We ran HSE06 with spin–orbit coupling on free carriers (electrons) in cubic MgSc2O4 [Fd-3m] and found that its Seebeck coefficient at 900 K (doping 1e+18 per cm³) is -685 μV/K, its Seebeck coefficient at 900 K (doping 1e+19 per cm³) is -487 μV/K, its Seebeck coefficient at 900 K (doping 1e+20 per cm³) is -292 μV/K and its Seebeck coefficient at 900 K (doping 1e+21 per cm³) is -124 μV/K.
We ran r²SCAN with spin–orbit coupling on holes in Ag2SiS3 [Cmc21] and found that its Seebeck coefficient at 900 K (doping 1e+18 per cm³) is 689 μV/K, its Seebeck coefficient at 900 K (doping 1e+19 per cm³) is 491 μV/K, its Seebeck coefficient at 900 K (doping 1e+20 per cm³) is 295 μV/K and its Seebeck coefficient at 900 K (doping 1e+21 per cm³) is 128 μV/K.
We ran HSE06 with spin–orbit coupling on free carriers (electrons) in orthorhombic Ag2CdSnSe2S2 [Fmm2] and found that its Seebeck coefficient at 900 K (doping 1e+18 per cm³) is -383 μV/K, its Seebeck coefficient at 900 K (doping 1e+19 per cm³) is -202 μV/K and its Seebeck coefficient at 900 K (doping 1e+20 per cm³) is -74 μV/K.
We ran r²SCAN with spin–orbit coupling on free carriers (electrons) in HP-potassium triborate and found that its Seebeck coefficient at 900 K (doping 1e+18 per cm³) is -582 μV/K, its Seebeck coefficient at 900 K (doping 1e+19 per cm³) is -385 μV/K and its Seebeck coefficient at 900 K (doping 1e+20 per cm³) is -197 μV/K.
When free carriers (electrons) in orthorhombic gallium tantalate [Cmmm] is calculated with r²SCAN with spin–orbit coupling, the Seebeck coefficient at 900 K (doping 1e+18 per cm³) is -627 μV/K, the Seebeck coefficient at 900 K (doping 1e+19 per cm³) is -430 μV/K, the Seebeck coefficient at 900 K (doping 1e+20 per cm³) is -242 μV/K and the Seebeck coefficient at 900 K (doping 1e+21 per cm³) is -110 μV/K.
We ran r²SCAN with spin–orbit coupling on holes in AgZnPO4 [P21/c] (remark: The holes are so heavy that they may hop rather than move in bands, which the calculation assumes) and found that its Seebeck coefficient at 900 K (doping 1e+18 per cm³) is 828 μV/K, its Seebeck coefficient at 900 K (doping 1e+19 per cm³) is 629 μV/K, its Seebeck coefficient at 900 K (doping 1e+20 per cm³) is 431 μV/K and its Seebeck coefficient at 900 K (doping 1e+21 per cm³) is 231 μV/K.
When p-type carriers in double perovskite Ca2InNbO6 is calculated with HSE06 with spin–orbit coupling, the Seebeck coefficient at 900 K (doping 1e+18 per cm³) is 886 μV/K, the Seebeck coefficient at 900 K (doping 1e+19 per cm³) is 688 μV/K, the Seebeck coefficient at 900 K (doping 1e+20 per cm³) is 490 μV/K and the Seebeck coefficient at 900 K (doping 1e+21 per cm³) is 292 μV/K.
We ran HSE06 with spin–orbit coupling on free carriers (electrons) in rhombohedral barium hexafluorosilicate [R-3m] and found that its Seebeck coefficient at 900 K (doping 1e+18 per cm³) is -546 μV/K, its Seebeck coefficient at 900 K (doping 1e+19 per cm³) is -349 μV/K and its Seebeck coefficient at 900 K (doping 1e+20 per cm³) is -164 μV/K.